Simulation summary

Within r²SCAN+U, Cr1 F8 Na2 Tl1 in No. 65 is found to have a Vzz at the Cr nucleus of -6.31 ×10²¹ V/m², an electric field gradient asymmetry η at the chromium nucleus of 0.22, a Cr quadrupolar coupling constant CQ (absolute value) of 22.9 MHz and a highest zero-field quadrupole resonance frequency of the Cr nuclei of 11.5 MHz.
K2TlAs in Pbcm was studied in r²SCAN+rVV10, where its Vzz at the Tl nucleus equals 38.1 ×10²¹ V/m², its electric field gradient asymmetry η at the thallium nucleus equals 0.35, its Vzz at the As nucleus equals 7.22 ×10²¹ V/m², its electric field gradient asymmetry η at the arsenic nucleus equals 0.68, its As quadrupolar coupling constant CQ (absolute value) equals 54.3 MHz and its highest zero-field quadrupole resonance frequency of the As nuclei equals 29.2 MHz.
Within DFT-r2SCAN, Hf2 Mn1 Zr1 in No. 123 is found to have a Vzz at the Hf nucleus of 1.10 ×10²¹ V/m², an electric field gradient asymmetry η at the hafnium nucleus of 0.00, a Hf quadrupolar coupling constant CQ (absolute value) of 89.9 MHz, a highest zero-field quadrupole resonance frequency of the Hf nuclei of 19.3 MHz, a Vzz at the Zr nucleus of -2.84 ×10²¹ V/m² and an electric field gradient asymmetry η at the zirconium nucleus of 0.00.
Within r²SCAN+U, F2 K2 Mn2 O7 P2 in No. 60 is found to have a Vzz at the K nucleus of 2.17 ×10²¹ V/m², an electric field gradient asymmetry η at the potassium nucleus of 0.86, a K quadrupolar coupling constant CQ (absolute value) of 3.17 MHz, a highest zero-field quadrupole resonance frequency of the K nuclei of 1.77 MHz, a Vzz at the P nucleus of 6.25 ×10²¹ V/m² and an electric field gradient asymmetry η at the phosphorus nucleus of 0.17.
Fe1 Pt9 V2 in No. 123 was studied in DFT-r2SCAN, where its Vzz at the V nucleus equals -2.58 ×10²¹ V/m², its electric field gradient asymmetry η at the vanadium nucleus equals 0.00, its V quadrupolar coupling constant CQ (absolute value) equals 3.24 MHz, its highest zero-field quadrupole resonance frequency of the V nuclei equals 0.695 MHz, its Vzz at the Fe nucleus equals 3.15 ×10²¹ V/m² and its electric field gradient asymmetry η at the iron nucleus equals 0.00.
Within DFT-r2SCAN, Ni4 Rh2 Y1 in No. 139 is found to have a Vzz at the Y nucleus of 0.84 ×10²¹ V/m², an electric field gradient asymmetry η at the yttrium nucleus of 0.00, a Vzz at the Ni nucleus of -1.47 ×10²¹ V/m², an electric field gradient asymmetry η at the nickel nucleus of 0.38, a Ni quadrupolar coupling constant CQ (absolute value) of 5.75 MHz and a highest zero-field quadrupole resonance frequency of the Ni nuclei of 2.94 MHz.
Within r²SCAN+U+rVV10, TlCaTiBr6 in C2/c is found to have a Vzz at the Tl nucleus of -1.94 ×10²¹ V/m², an electric field gradient asymmetry η at the thallium nucleus of 0.82, a Vzz at the Ca nucleus of 0.71 ×10²¹ V/m², an electric field gradient asymmetry η at the calcium nucleus of 0.29, a Ca quadrupolar coupling constant CQ (absolute value) of 0.703 MHz and a highest zero-field quadrupole resonance frequency of the Ca nuclei of 0.149 MHz.
Within DFT-r2SCAN, In1 Rh2 Si1 in No. 63 is found to have a Vzz at the Rh nucleus of 2.86 ×10²¹ V/m², an electric field gradient asymmetry η at the rhodium nucleus of 0.92, a Vzz at the In nucleus of -6.12 ×10²¹ V/m², an electric field gradient asymmetry η at the indium nucleus of 0.30, an In quadrupolar coupling constant CQ (absolute value) of 114 MHz and a highest zero-field quadrupole resonance frequency of the In nuclei of 18.9 MHz.
Within DFT-r2SCAN, Eu1 O8 Ti1 V2 in No. 5 is found to have a Vzz at the Eu nucleus of 16.7 ×10²¹ V/m², an electric field gradient asymmetry η at the europium nucleus of 0.92, a Eu quadrupolar coupling constant CQ (absolute value) of 366 MHz, a highest zero-field quadrupole resonance frequency of the Eu nuclei of 97.9 MHz, a Vzz at the Ti nucleus of -2.62 ×10²¹ V/m² and an electric field gradient asymmetry η at the titanium nucleus of 0.82.
Fe4 Ga1 Rh2 Si1 in No. 115 was studied in DFT-r2SCAN, where its Vzz at the Rh nucleus equals -0.19 ×10²¹ V/m², its electric field gradient asymmetry η at the rhodium nucleus equals 0.64, its Vzz at the Ga nucleus equals -0.09 ×10²¹ V/m², its electric field gradient asymmetry η at the gallium nucleus equals 0.00, its Ga quadrupolar coupling constant CQ (absolute value) equals 0.360 MHz and its highest zero-field quadrupole resonance frequency of the Ga nuclei equals 0.180 MHz.
Na1 O6 Pd1 Ra3 in No. 167 was studied in DFT-r2SCAN, where its Vzz at the O nucleus equals 11.4 ×10²¹ V/m², its electric field gradient asymmetry η at the oxygen nucleus equals 0.21, its O quadrupolar coupling constant CQ (absolute value) equals 7.03 MHz and its highest zero-field quadrupole resonance frequency of the O nuclei equals 2.09 MHz.
Within DFT-r2SCAN, Al2 La1 Zn2 in No. 139 is found to have a Vzz at the La nucleus of 4.50 ×10²¹ V/m², an electric field gradient asymmetry η at the lanthanum nucleus of 0.00, a La quadrupolar coupling constant CQ (absolute value) of 22.4 MHz, a highest zero-field quadrupole resonance frequency of the La nuclei of 4.80 MHz, a Vzz at the Zn nucleus of -3.75 ×10²¹ V/m² and an electric field gradient asymmetry η at the zinc nucleus of 0.00.
Ge1 Te1 in No. 63 was studied in r²SCAN+rVV10, where its Vzz at the Ge nucleus equals -5.50 ×10²¹ V/m², its electric field gradient asymmetry η at the germanium nucleus equals 0.00, its Ge quadrupolar coupling constant CQ (absolute value) equals 26.0 MHz, its highest zero-field quadrupole resonance frequency of the Ge nuclei equals 4.34 MHz, its Vzz at the Te nucleus equals 0.88 ×10²¹ V/m² and its electric field gradient asymmetry η at the tellurium nucleus equals 0.80.
La2MgPd3Si4 in P-4m2 was studied in DFT-r2SCAN, where its Vzz at the La nucleus equals 6.09 ×10²¹ V/m², its electric field gradient asymmetry η at the lanthanum nucleus equals 0.14, its La quadrupolar coupling constant CQ (absolute value) equals 30.3 MHz, its highest zero-field quadrupole resonance frequency of the La nuclei equals 6.49 MHz, its Vzz at the Mg nucleus equals -0.66 ×10²¹ V/m² and its electric field gradient asymmetry η at the magnesium nucleus equals 0.00.
As1 P1 Se4 in No. 15 was studied in r²SCAN+rVV10, where its Vzz at the As nucleus equals -6.82 ×10²¹ V/m², its electric field gradient asymmetry η at the arsenic nucleus equals 0.78, its As quadrupolar coupling constant CQ (absolute value) equals 51.3 MHz, its highest zero-field quadrupole resonance frequency of the As nuclei equals 28.2 MHz, its Vzz at the P nucleus equals -1.27 ×10²¹ V/m² and its electric field gradient asymmetry η at the phosphorus nucleus equals 0.33.
Within DFT-r2SCAN, Al3 Fe1 Sc3 Sn2 in No. 189 is found to have a Vzz at the Al nucleus of -2.75 ×10²¹ V/m², an electric field gradient asymmetry η at the aluminum nucleus of 0.04, an Al quadrupolar coupling constant CQ (absolute value) of 9.75 MHz, a highest zero-field quadrupole resonance frequency of the Al nuclei of 2.92 MHz, a Vzz at the Sn nucleus of -8.15 ×10²¹ V/m² and an electric field gradient asymmetry η at the tin nucleus of 0.00.
Br2 Cl4 K2 Pd1 in No. 139 was studied in r²SCAN+rVV10, where its Vzz at the K nucleus equals 0.187 ×10²¹ V/m², its electric field gradient asymmetry η at the potassium nucleus equals 0.00, its K quadrupolar coupling constant CQ (absolute value) equals 0.272 MHz, its highest zero-field quadrupole resonance frequency of the K nuclei equals 0.136 MHz, its Vzz at the Br nucleus equals 55.8 ×10²¹ V/m² and its electric field gradient asymmetry η at the bromine nucleus equals 0.00.
Within DFT-r2SCAN, Al2 Cu2 Hf1 Mg1 Pd2 in No. 115 is found to have a Vzz at the Mg nucleus of 0.17 ×10²¹ V/m², an electric field gradient asymmetry η at the magnesium nucleus of 0.00, a Mg quadrupolar coupling constant CQ (absolute value) of 0.803 MHz, a highest zero-field quadrupole resonance frequency of the Mg nuclei of 0.241 MHz, a Vzz at the Hf nucleus of -6.78 ×10²¹ V/m² and an electric field gradient asymmetry η at the hafnium nucleus of 0.00.
Cs1 La1 O8 Te3 in No. 2 was studied in DFT-r2SCAN, where its Vzz at the Cs nucleus equals -7.88 ×10²¹ V/m², its electric field gradient asymmetry η at the cesium nucleus equals 0.07, its Cs quadrupolar coupling constant CQ (absolute value) equals 0.653 MHz and its highest zero-field quadrupole resonance frequency of the Cs nuclei equals 0.140 MHz.
La3 S6 Tl1 in No. 36 was studied in r²SCAN+rVV10, where its Vzz at the Tl nucleus equals -15.1 ×10²¹ V/m² and its electric field gradient asymmetry η at the thallium nucleus equals 0.32.
Ba2 La1 Pt1 in No. 129 was studied in DFT-r2SCAN, where its Vzz at the La nucleus equals 6.81 ×10²¹ V/m², its electric field gradient asymmetry η at the lanthanum nucleus equals 0.00, its La quadrupolar coupling constant CQ (absolute value) equals 33.9 MHz and its highest zero-field quadrupole resonance frequency of the La nuclei equals 7.27 MHz.
Within DFT-r2SCAN, C1 N1 Sb2 Zr4 in No. 164 is found to have a Vzz at the N nucleus of -0.49 ×10²¹ V/m², an electric field gradient asymmetry η at the nitrogen nucleus of 0.00, a N quadrupolar coupling constant CQ (absolute value) of 0.242 MHz and a highest zero-field quadrupole resonance frequency of the N nuclei of 0.182 MHz.
Ac2 Np1 Te6 Tl3 in No. 12 was studied in r²SCAN+rVV10, where its Vzz at the Ac nucleus equals 4.25 ×10²¹ V/m² and its electric field gradient asymmetry η at the actinium nucleus equals 0.12.
C8H7BrN2 in No. 14 was studied in r²SCAN+rVV10, where its Vzz at the Br nucleus equals 76.3 ×10²¹ V/m², its electric field gradient asymmetry η at the bromine nucleus equals 0.03, its Br quadrupolar coupling constant CQ (absolute value) equals 570 MHz and its highest zero-field quadrupole resonance frequency of the Br nuclei equals 285 MHz.